DFT results

According to an independent-particle absorption spectrum (r2SCAN, shifted to HSE06's gap), In1 Se2 Y1 (R3̄m) has a long-wave birefringence by independent particles of 0.166, a spread of the onset of absorption between polarisations of 0.07 eV, a long-wave refractive index by independent particles of 2.88, an electronic permittivity by independent particles of 8.27 and a calculated height of the onset of absorption above the band gap of 1.02 eV.